Computed values

| formula | symmetry | functional | result |
|---|---|---|---|
| zinc-blende InP | F-43m, #216 | r2SCAN+D3(BJ) | unit-cell volume (Z = 4) 202.6 Å³ |
| TiCaO3 | R-3, #148 | PET-OMAD-S (machine-learned potential) | unit cell volume (hexagonal axes, Z = 6) 357.5 Å³ |
| Hg5Se2Te3 | R3m, #160 | PET-OMat-S (machine-learned potential) | volume of the conventional unit cell (hexagonal axes, 30 atoms) 1035 Å³; volume per atom 34.50 Å³ |
| HgZn2Te3 | P1, #1 | SevenNet-l3i5+D3(BJ) (machine-learned potential) | volume of the conventional unit cell 326.0 Å³; number of formula units Z 2; volume per atom 27.17 Å³ |
| AlLiO2 | P6_3/mmc, #194 | PET-OMAD-S (machine-learned potential) | unit cell volume 78.23 Å³; number of formula units Z 2; volume per atom 9.778 Å³ |
| chalcopyrite BeGeAs2 | - | HISS | unit-cell volume 311.3 Å³; number of formula units Z 4 |
| Cl | Cmce, #64 | r2SCAN+D3(BJ) | unit-cell volume (8 atoms) 210.9 Å³ |
| PtNb2Se6 | P-3m1, #164 | r2SCAN | unit cell volume 214.1 Å³; number of atoms in the cell 9 |